DFT results

Within r2SCAN+rVV10, K₃La₂CeSe₆ (space group C2/m) is found to have a cell volume (Z = 2) of 757.9 Å³. Sc2Ti4Zn3N3 (space group C2/c) was studied in DFT (r2SCAN), where its cell volume equals 651.8 Å³ and its number of atoms in the cell equals 48. Within DFT (LDA), TaNbCTe₂ (space group C2/m) is found to have a cell volume of 385.0 Å³ and a number of formula units Z of 4. magnesium scandium selenide spinel was studied in r2SCAN+rVV10, where its cell volume (56 atoms) equals 1380 Å³ and its volume per atom equals 24.65 Å³. RbTaS₃ (space group Cmc2₁) was studied in DFT (r2SCAN), where its cell volume equals 586.4 Å³, its number of formula units Z equals 4 and its volume per atom equals 29.32 Å³. pseudobrookite-type magnesium dititanate was studied in rigid-ion Morse (force field), where its cell volume equals 372.8 Å³ and its number of formula units Z equals 4. Pt₂IrTe₄ (space group R-3m) was studied in r2SCAN+rVV10, where its cell volume (hexagonal axes, Z = 3) equals 491.6 Å³. InCrBr₄ (space group Cccm) was studied in r2SCAN+U+rVV10, where its cell volume equals 709.0 Å³ and its number of atoms in the cell equals 24. PbSiOSe₂ (space group P2₁2₁2₁) was studied in SevenNet-0 (machine-learned potential), where its cell volume equals 517.7 Å³, its number of formula units Z equals 4 and its volume per atom equals 25.88 Å³. zinc-blende TiC (space group F-43m) was studied in DFT (r2SCAN), where its cell volume (Z = 4) equals 105.4 Å³ and its volume per atom equals 13.17 Å³. Within r2SCAN+rVV10, LiTlS (space group P4/nmm) is found to have a cell volume (6 atoms) of 128.5 Å³ and a volume per atom of 21.41 Å³. C15 HfW2 (space group Fd-3m) was studied in DFT (r2SCAN), where its cell volume equals 436.7 Å³ and its number of formula units Z equals 8. Within r2SCAN+U, Cs3WCl2F6 (space group C2/m) is found to have a cell volume (Z = 2) of 714.2 Å³. CdInO(OH)₂F (space group Cm) was studied in r2SCAN+rVV10, where its cell volume (Z = 2) equals 186.2 Å³ and its volume per atom equals 11.64 Å³. La₅Sn₃ (space group P6₃/mcm) was studied in r2SCAN+rVV10, where its cell volume equals 547.5 Å³ and its number of formula units Z equals 2. InBN₂ (space group P-6m2) was studied in DFT (LDA), where its cell volume equals 56.75 Å³ and its number of formula units Z equals 1. Within DFT (r2SCAN), Ca2OsH6 (space group Fm-3m) is found to have a cell volume of 375.1 Å³ and a number of atoms in the cell of 36. Within DFT (r2SCAN), tetragonal β-bismuth(III) oxide is found to have a cell volume of 347.6 Å³ and a number of formula units Z of 4. Al₂InGaP₄ (space group P-42m) was studied in DFT-PBE, where its cell volume (8 atoms) equals 177.2 Å³. Within r2SCAN+D3(BJ), GaSb₂Se (space group R3m) is found to have a cell volume (hexagonal axes, 12 atoms) of 318.1 Å³. BaCaSr₄In₂O₂ (space group I4/mmm) was studied in SCAN+rVV10, where its cell volume equals 550.2 Å³ and its number of atoms in the cell equals 20. Within rMS-RPBEl, NbRuAl (space group P-6m2) is found to have a cell volume of 46.66 Å³, a number of formula units Z of 1 and a volume per atom of 15.55 Å³. Cd₃HgS₃Se (space group P4/mmm) was studied in LAK, where its cell volume equals 180.3 Å³ and its number of formula units Z equals 1. Within DFT (r2SCAN), HfOsSi (space group P4/nmm) is found to have a cell volume of 100.6 Å³, a number of formula units Z of 2 and a volume per atom of 16.76 Å³.